Formula; Space group; expt.; Theory; Result
MgXe2; P4/nmm; -; r²SCAN+rVV10; "convex hull distance ΔE_hull 306 meV per atom; cohesive energy 0.41 eV atom⁻¹; DOS at the Fermi level 0.19 per eV per atom; bare Sommerfeld coefficient 1.35 mJ/(mol K²); calculated density 3.23 g/cc; formation energy per atom including spin-orbit coupling 0.187 eV atom⁻¹"
Hg₂Th; P6₃/mmc, #194; -; r²SCAN; "convex hull distance ΔE_hull 0.0 meV per atom; cohesive energy 2.65 eV atom⁻¹; DOS at the Fermi level 0.26 per eV per atom; bare Sommerfeld coefficient 1.83 mJ/(mol K²); calculated density 13.55 g/cc; formation energy per atom including spin-orbit coupling -0.450 eV atom⁻¹"
SnAg₂Sr₅; I4/mcm, #140; -; r²SCAN; "convex hull distance ΔE_hull 25 meV per atom; cohesive energy 2.65 eV atom⁻¹; DOS at the Fermi level 0.50 per eV per atom; bare Sommerfeld coefficient 9.52 mJ/(mol K²); calculated density 4.43 g/cc; formation energy per atom including spin-orbit coupling -0.405 eV atom⁻¹"
Nb₅Ta₂; R-3m, #166; -; r²SCAN; "convex hull distance ΔE_hull 4 meV per atom; cohesive energy 6.87 eV atom⁻¹; DOS at the Fermi level 1.35 per eV per atom; bare Sommerfeld coefficient 22.33 mJ/(mol K²); calculated density 10.88 g/cc; formation energy per atom including spin-orbit coupling -0.002 eV atom⁻¹"
In₄Ag₈Sr; I4/mmm, #139; -; r²SCAN; "convex hull distance ΔE_hull 70 meV per atom; cohesive energy 2.75 eV atom⁻¹; DOS at the Fermi level 0.32 per eV per atom; bare Sommerfeld coefficient 9.8 mJ/(mol K²); calculated density 8.63 g/cc"
BiAuPd₄; C2/m, #12; -; r²SCAN; "convex hull distance ΔE_hull 27 meV per atom; cohesive energy 3.86 eV atom⁻¹; DOS at the Fermi level 0.44 per eV per atom; bare Sommerfeld coefficient 6.18 mJ/(mol K²); calculated density 13.61 g/cc; formation energy per atom including spin-orbit coupling -0.139 eV atom⁻¹"
GaPt₃Mn; C2/c, #15; -; r²SCAN; "convex hull distance ΔE_hull 69 meV per atom; cohesive energy 5.22 eV atom⁻¹; DOS at the Fermi level 0.35 per eV per atom; bare Sommerfeld coefficient 4.15 mJ/(mol K²); calculated density 15.86 g/cc; formation energy per atom including spin-orbit coupling -0.567 eV atom⁻¹"
Ga₂AgPdSc₄; R-3m, #166; -; r²SCAN; "convex hull distance ΔE_hull 14 meV per atom; cohesive energy 4.23 eV atom⁻¹; DOS at the Fermi level 0.51 per eV per atom; bare Sommerfeld coefficient 9.52 mJ/(mol K²); calculated density 5.86 g/cc"
Zn₄Ag₃MgSr₂; P-4m2, #115; -; r²SCAN; "convex hull distance ΔE_hull 65 meV per atom; cohesive energy 2.17 eV atom⁻¹; DOS at the Fermi level 0.56 per eV per atom; bare Sommerfeld coefficient 13.2 mJ/(mol K²); calculated density 5.91 g/cc"
ThGeTe; I4/mmm; ThGeTe (tetragonal): density = 8.97 g/cm³ (powder, X-ray density); r²SCAN+rVV10; "convex hull distance ΔE_hull 9 meV per atom; cohesive energy 5.46 eV atom⁻¹; DOS at the Fermi level 0.20 per eV per atom; bare Sommerfeld coefficient 1.38 mJ/(mol K²); calculated density 8.84 g/cc; formation energy per atom including spin-orbit coupling -1.146 eV atom⁻¹"
SnNbTiC; P6₃mc, #186; -; r²SCAN; "convex hull distance ΔE_hull 0.0 meV per atom; cohesive energy 6.14 eV atom⁻¹; DOS at the Fermi level 0.60 per eV per atom; bare Sommerfeld coefficient 5.64 mJ/(mol K²); calculated density 7.38 g/cc; formation energy per atom including spin-orbit coupling -0.646 eV atom⁻¹"
In₃Fe₂La₃; C2/m, #12; -; r²SCAN; "convex hull distance ΔE_hull 198 meV per atom; cohesive energy 3.84 eV atom⁻¹; DOS at the Fermi level 0.62 per eV per atom; bare Sommerfeld coefficient 11.76 mJ/(mol K²); calculated density 6.99 g/cc"
Co₁₀ScLa; Pmmm, #47; -; r²SCAN; "convex hull distance ΔE_hull 49 meV per atom; cohesive energy 4.63 eV atom⁻¹; DOS at the Fermi level 0.78 per eV per atom; bare Sommerfeld coefficient 22.0 mJ/(mol K²); calculated density 7.71 g/cc"
PtNb₁₄Ta; Cmmm, #65; -; r²SCAN; "convex hull distance ΔE_hull 14 meV per atom; cohesive energy 6.59 eV atom⁻¹; DOS at the Fermi level 1.04 per eV per atom; bare Sommerfeld coefficient 39.0 mJ/(mol K²); calculated density 9.81 g/cc; formation energy per atom including spin-orbit coupling -0.115 eV atom⁻¹"
Pd₉Mg₂Y; P4/mmm, #123; -; r²SCAN; "convex hull distance ΔE_hull 18 meV per atom; cohesive energy 4.29 eV atom⁻¹; DOS at the Fermi level 0.92 per eV per atom; bare Sommerfeld coefficient 25.9 mJ/(mol K²); calculated density 9.54 g/cc"
Au₆Pd₂V; C2/m, #12; -; r²SCAN; "convex hull distance ΔE_hull 4 meV per atom; cohesive energy 3.84 eV atom⁻¹; DOS at the Fermi level 0.38 per eV per atom; bare Sommerfeld coefficient 8.10 mJ/(mol K²); calculated density 16.02 g/cc; formation energy per atom including spin-orbit coupling -0.135 eV atom⁻¹"
Pd₅V₄; I4/mmm, #139; -; r²SCAN; "convex hull distance ΔE_hull 42 meV per atom; cohesive energy 4.59 eV atom⁻¹; DOS at the Fermi level 0.64 per eV per atom; bare Sommerfeld coefficient 13.50 mJ/(mol K²); calculated density 9.40 g/cc"
Ga₈Au; I4/mmm, #139; -; r²SCAN; "convex hull distance ΔE_hull 171 meV per atom; cohesive energy 2.81 eV atom⁻¹; DOS at the Fermi level 0.36 per eV per atom; bare Sommerfeld coefficient 7.65 mJ/(mol K²); calculated density 7.90 g/cc; formation energy per atom including spin-orbit coupling 0.095 eV atom⁻¹"
In₃NbTi₆; P2₁/m, #11; -; r²SCAN; "convex hull distance ΔE_hull 22 meV per atom; cohesive energy 4.37 eV atom⁻¹; DOS at the Fermi level 0.63 per eV per atom; bare Sommerfeld coefficient 14.9 mJ/(mol K²); calculated density 6.49 g/cc"
ZnAu₁₄Pt; Amm2, #38; -; r²SCAN; "convex hull distance ΔE_hull 42 meV per atom; cohesive energy 3.48 eV atom⁻¹; DOS at the Fermi level 0.21 per eV per atom; bare Sommerfeld coefficient 7.8 mJ/(mol K²); calculated density 18.23 g/cc; formation energy per atom including spin-orbit coupling -0.038 eV atom⁻¹"
ZnCo₄Sc₅; P4/mmm, #123; -; r²SCAN; "convex hull distance ΔE_hull 4 meV per atom; cohesive energy 4.38 eV atom⁻¹; DOS at the Fermi level 0.42 per eV per atom; bare Sommerfeld coefficient 10.0 mJ/(mol K²); calculated density 5.40 g/cc"
ScNi6Sn6; P6/mmm; -; r²SCAN; "convex hull distance ΔE_hull 69 meV per atom; cohesive energy 4.21 eV atom⁻¹; DOS at the Fermi level 0.41 per eV per atom; bare Sommerfeld coefficient 12.7 mJ/(mol K²); calculated density 8.74 g/cc; formation energy per atom including spin-orbit coupling -0.242 eV atom⁻¹"
Zn₂Rh₂Ge; P4/mbm, #127; -; r²SCAN; "convex hull distance ΔE_hull 104 meV per atom; cohesive energy 3.93 eV atom⁻¹; DOS at the Fermi level 0.42 per eV per atom; bare Sommerfeld coefficient 4.90 mJ/(mol K²); calculated density 9.05 g/cc"
Cu2FeV3(PO4)6; P1; -; r²SCAN+U; "convex hull distance ΔE_hull 28 meV per atom; DOS at the Fermi level 0.26 per eV per atom; bare Sommerfeld coefficient 22.0 mJ/(mol K²); calculated density 3.50 g/cc"
Ag4SnSe5; I4/m; -; r²SCAN; "convex hull distance ΔE_hull 32 meV per atom; cohesive energy 2.93 eV atom⁻¹; DOS at the Fermi level 0.32 per eV per atom; bare Sommerfeld coefficient 7.4 mJ/(mol K²); calculated density 7.21 g/cc; formation energy per atom including spin-orbit coupling -0.190 eV atom⁻¹"
Bi₄ScLa₂Ca; P2/m, #10; -; r²SCAN+rVV10; "convex hull distance ΔE_hull 77 meV per atom; cohesive energy 4.16 eV atom⁻¹; DOS at the Fermi level 0.46 per eV per atom; bare Sommerfeld coefficient 8.72 mJ/(mol K²); calculated density 7.52 g/cc; formation energy per atom including spin-orbit coupling -1.040 eV atom⁻¹"
NiCaGe₂; Cmcm, #63; -; r²SCAN; "convex hull distance ΔE_hull 0.0 meV per atom; cohesive energy 4.19 eV atom⁻¹; DOS at the Fermi level 0.42 per eV per atom; bare Sommerfeld coefficient 3.96 mJ/(mol K²); calculated density 5.56 g/cc"
WRh; Pmma; -; r²SCAN; "convex hull distance ΔE_hull 55 meV per atom; cohesive energy 6.85 eV atom⁻¹; DOS at the Fermi level 0.69 per eV per atom; bare Sommerfeld coefficient 3.24 mJ/(mol K²); calculated density 16.29 g/cc; formation energy per atom including spin-orbit coupling -0.129 eV atom⁻¹"
filled β-Mn-type Pd₂Mo₃N; -; -; r²SCAN; "convex hull distance ΔE_hull 0.0 meV per atom; cohesive energy 5.22 eV atom⁻¹; DOS at the Fermi level 0.27 per eV per atom; bare Sommerfeld coefficient 3.84 mJ/(mol K²); calculated density 10.76 g/cc"
ZnCu₂Zr₃; Cmmm, #65; -; r²SCAN; "convex hull distance ΔE_hull 48 meV per atom; cohesive energy 4.56 eV atom⁻¹; DOS at the Fermi level 0.65 per eV per atom; bare Sommerfeld coefficient 9.24 mJ/(mol K²); calculated density 7.28 g/cc"
Ga₂CuSc₂; C2/m, #12; -; r²SCAN; "convex hull distance ΔE_hull 13 meV per atom; cohesive energy 4.12 eV atom⁻¹; DOS at the Fermi level 0.49 per eV per atom; bare Sommerfeld coefficient 5.75 mJ/(mol K²); calculated density 5.46 g/cc"
Zn₁₀Cu₂Y; Fmmm, #69; -; r²SCAN; "convex hull distance ΔE_hull 29 meV per atom; cohesive energy 2.27 eV atom⁻¹; DOS at the Fermi level 0.31 per eV per atom; bare Sommerfeld coefficient 9.4 mJ/(mol K²); calculated density 7.58 g/cc"